First-principles data

crystal, symmetry, theory, heat capacity at 50 K and constant volume [J/(mol K)], heat capacity at 100 K and constant volume [J/(mol K)], heat capacity at 200 K and constant volume [J/(mol K)], heat capacity at 298 K and constant volume [J/(mol K)], heat capacity at 600 K and constant volume [J/(mol K)], heat capacity at 1000 K and constant volume [J/(mol K)], expt.
MoFeSi, F-43m, r2SCAN, 5.4, 25.5, 53.4, 63.9, 71.7, 73.8, -
Na4HgAs2, "R-3m, rhombohedral", r2SCAN+rVV10, 72.8, 128.8, 160.3, 168.0, 172.9, 174.3, -
MgFeCrO4, Imma, r2SCAN+U, 8.4, 36.4, 95.2, 128.1, 160.3, 169.4, -
In2AlSb3, I-4m2, r2SCAN+rVV10, 60.6, 104.4, 133.8, 142.2, 147.6, 148.8, -
Ag3AsO4, "R3c, rhombohedral", r2SCAN, 66.4, 104.0, 143.2, 164.0, 188.0, 195.2, Ag3AsO4 (P-43n): heat capacity = 173.9 J/(mol K) (298 K)
K2MnV2O7, "P-421m, tetragonal", r2SCAN+U, 67, 128, 194, 230, 275, 289, -
CuAuGa4, "P4/mmm, tetragonal", r2SCAN, 57.0, 109.2, 137.4, 144.0, 148.2, 149.4, -
huntite-type NdGa3(BO3)4, -, r2SCAN, 36, 112, 236, 310, 420, 466, -
SrAl2Te4, I422, r2SCAN+rVV10, 79.1, 121.8, 154.0, 164.5, 172.2, 173.6, -
Co6Al5Si, "Cmmm, orthorhombic", r2SCAN, 19, 102, 214, 256, 288, 295, -
Al3Sn(BO3)4, R32, r2SCAN, 22, 84, 212, 296, 416, 464, -
2H-AgInO2, -, r2SCAN, 23.6, 42.4, 68.8, 82.0, 94.4, 98.0, -
DyAsSe, Pnma, r2SCAN, 26.4, 54.3, 68.7, 72.0, 74.1, 74.7, -
AgAl5Se8, P-42m, r2SCAN+rVV10, 105, 197, 284, 316, 340, 346, -
K4Be3O5, C2/c, r2SCAN, 54, 116, 181, 218, 270, 287, -
C8H10O8P2U, "P21/c, monoclinic", r2SCAN+rVV10, 64, 133, 235, 319, 493, 592, -